Simulation summary

DFT-PBEsol run on NaBVO₄ in I4̄ finished: unit cell volume = 171.1 Å³, number of formula units Z = 2
DFT-PBEsol run on CoSnPb intermetallic in Ima2 finished: cell volume V (12 atoms) = 227.4 Å³
r²SCAN+rVV10 run on copper iron gallium telluride (CuFe₂GaTe₄) in I4̄2m finished: unit cell volume = 434.4 Å³, number of formula units Z = 2
PET-MAD-S 1.6 (machine-learned potential) run on W₅Nb₃ intermetallic in P4̄m2 finished: unit cell volume = 135.9 Å³, number of atoms in the cell = 8, volume per atom = 16.99 Å³
r²SCAN+rVV10 run on cadmium tin arsenide (CdSn₂As₂) in P2₁ finished: unit cell volume = 1757 Å³, number of atoms in the cell = 60
PET-OMat-S+D3(BJ) (machine-learned potential) run on In₂GaAlSb₃As in P1 finished: unit-cell volume = 241.1 Å³, number of atoms in the cell = 8
DFT-r2SCAN run on chromium aluminum carbide (Cr₃AlC) in Pm3̄m finished: unit cell volume (5 atoms) = 61.35 Å³, volume per atom = 12.27 Å³
DFT-HSE06 run on Ti3Rh3Ni2B in P-62m finished: unit cell volume = 112.4 Å³, number of formula units Z = 1
DFT-PBEsol run on cadmium mercury telluride (Cd₃HgTe₄) in Pc finished: cell volume = 548.9 Å³, number of formula units Z = 2
SevenNet-0 (machine-learned potential) run on scandium aluminum oxide (ScAlO₃) in R3̄ finished: unit-cell volume (hexagonal axes) = 308.5 Å³, number of formula units Z = 6
DFT-r2SCAN run on bismuth telluride (Bi₂Te) in P3̄m1 finished: volume of the conventional unit cell = 326.2 Å³, number of atoms in the cell = 9
DFT-r2SCAN run on BaAl2AgSi in I4mm finished: unit cell volume = 222.4 Å³, number of formula units Z = 2
DFT-r2SCAN run on Y4Ir5 in P63/mmc finished: unit cell volume = 380.7 Å³, number of atoms in the cell = 18
DFT-r2SCAN run on CaInPd₂ intermetallic in P4/mmm finished: volume of the conventional unit cell (Z = 1) = 75.88 Å³, volume per atom = 18.97 Å³
DFT-HSE06 run on sodium lithium titanium oxide (NaLiTiO₃) in C2 finished: volume of the conventional unit cell = 238.6 Å³, number of atoms in the cell = 24
PBE+D3(BJ) run on calcium strontium fluoride (CaSrF₄) in P4/nmm finished: cell volume V = 194.6 Å³, number of formula units Z = 2
DFT-r2SCAN run on In₂Ga₃As₄Bi in F222 finished: unit cell volume = 1071 Å³, number of formula units Z = 4
MACE-MPA-0 (machine-learned potential) run on Cu₂Sn₂As₃Sb in C2 finished: unit-cell volume = 417.6 Å³, number of formula units Z = 2
DFT-r2SCAN run on potassium copper scandium sulfide (KCuSc₂S₄) in Cmcm finished: volume of the conventional unit cell = 646.1 Å³, number of atoms in the cell = 32
MACE-MPA-0 (machine-learned potential) run on Ca2HfBiO6 in R3 finished: unit cell volume (hexagonal axes, 30 atoms) = 432.4 Å³, volume per atom = 14.41 Å³
DFT-PBEsol run on magnesium carbide (MgC₂) in P4₂/mnm finished: unit cell volume = 75.43 Å³, number of formula units Z = 2, volume per atom = 12.57 Å³
MACE-MPA-0 (machine-learned potential) run on tantalum niobium carbide (TaNbC₂) in P6̄m2 finished: volume of the conventional unit cell = 45.03 Å³, number of formula units Z = 1
DFT-PBEsol run on Fr₂AgScBr₂Cl₄ in I4/mmm finished: unit cell volume = 590.0 Å³, number of atoms in the cell = 20
DFT-r2SCAN run on aluminum germanide (Al₄Ge₃) in P4̄m2 finished: unit cell volume = 1477 Å³, number of atoms in the cell = 77